DFT results

With r2SCAN+rVV10, we obtain for the (100) surface plane of AgSbO(SeO₃)₂ (Cmcm) (Se-terminated, with O beneath) a cleavage energy of 39.8 meV/Å^2 and a scalar surface stress ½ Tr f (positive if tensile) of 0.3 N/m.